First-principles data

* CdZn6Se7 in R3m, +0.75% biaxial strain in the (0001) plane: hybrid DFT (HSE06) volume 24.2 Å³/atom
* CdK2GeSe4 in I-42m, (001) slab, 6.8-Å-thick slab: DFT (r2SCAN) surface energy γ 0.70 J/m²